Simulation summary

| Crystal | Space group | Case | Functional | Remark | Result |
|---|---|---|---|---|---|
| ordered Ba0.75Sr0.25TiO3 | I4mm, No. 107 | barium 3d core state, reference: barium, in space group 229 | r2SCAN meta-GGA | - | binding energy EB (E_VBM = 0) 777.29 eV; ΔBE -3.21 eV; ΔBE (initial-state contribution) -4.94 eV; screening correction to the initial-state core-level shift 1.73 eV |
| huntite-type B4Fe3LaO12 | - | - | r²SCAN+U and HSE06 | signs depend on the cell's orientation | piezoelectric coefficient d11 13.6 pC/N; piezoelectric coefficient d14 -21.4 pC/N |
| Li3S6UV2 | C2/m, No. 12 | - | r2SCAN meta-GGA | - | effective density of states for holes at T = 300 K 2.3e+20 cm⁻³; ΔE to next VB (same spin) 0.12 eV; E_VBM − E_VBM(opposite spin) 1.65 eV |
| C11H16N3O8P | P-1, No. 2 | - | r²SCAN+rVV10 | - | me* at 8° from the (100) plane normal 11 m_e |
| cubic ScAl3 (111) on hexagonal NiSb (10-10) | - | - | r²SCAN+rVV10 | - | work of separation 1.48 J m⁻²; shortest interfacial contact distance 2.73 angstrom; contact potential difference Φ(film) − Φ(substrate) -0.40 eV |
| Al9Fe3Mg | C2/m, No. 12 | - | r2SCAN meta-GGA | - | ΔEf -0.2 eV/atom |
| GaGe2NaO6 | C2/c, No. 15 | - | r2SCAN meta-GGA | - | main component Vzz of the EFG tensor at Na 1.13 ×10²¹ V/m²; Na quadrupolar asymmetry parameter ηQ 0.65; magnitude of CQ(Na) 2.83 MHz; highest ν_NQR(Na) 1.51 MHz; main component Vzz of the EFG tensor at Ga -1.61 ×10²¹ V/m²; Ga quadrupolar asymmetry parameter ηQ 0.17 |
| I5IrTe8 | P-1, No. 2 | - | r²SCAN+rVV10 | - | 5p orbital population per I atom (occupied states) 5.3; iodine 5p band centre (filled states only, valence band top at zero) -1.77 eV |
| GaGe2Na5 | P21/m, No. 11 | - | r²SCAN + spin-orbit coupling | The undoped crystal's own electrons and holes change the coefficient by 10 μV/K or more up to 10¹⁹ per cm³ at 600 K and up to 10²⁰ at 900 K, and the second set's often at heavier doping and lower temperature too. Those values, of which some even have their sign reversed, hang on the gap, and on giving electrons and holes the same relaxation time. r2SCAN usually makes a gap too narrow. HSE06 gives these bands a gap of 0.38 eV | intrinsic thermopower along the most conductive direction at 300 K -580 μV K⁻¹; intrinsic thermopower along the most conductive direction at 600 K -320 μV K⁻¹; intrinsic thermopower along the most conductive direction at 900 K -248 μV K⁻¹; intrinsic thermopower along the second most conductive direction at 300 K -426 μV K⁻¹; intrinsic thermopower along the second most conductive direction at 600 K -252 μV K⁻¹; intrinsic thermopower along the second most conductive direction at 900 K -186 μV K⁻¹ |
| Bi2Se4Sn | R-3m, No. 166 | - | r²SCAN+rVV10 | - | rms displacement of Bi along c at 298 K 0.149 angstrom; rms displacement of Bi perpendicular to c at 298 K 0.108 angstrom; rms displacement of Sn along c at 298 K 0.153 angstrom; rms displacement of Sn perpendicular to c at 298 K 0.112 angstrom; rms displacement of Se along c at 298 K 0.137 angstrom; rms displacement of Se perpendicular to c at 298 K 0.100 angstrom |
| Al6LaRh | P4/mmm, No. 123 | - | r2SCAN meta-GGA | - | resistivity–mean free path product along the worst axis 26.1 ×10⁻¹⁶ Ω m² |
| Ru5Si2SnZr2 | P4/mbm, No. 127 | - | r2SCAN meta-GGA | - | 5p orbital population per Sn atom (occupied states) 2.6; occupied Sn 5p band centre relative to EF -3.90 eV; 3p orbital population per Si atom (occupied states) 2.6; occupied Si 3p band centre relative to EF -4.64 eV |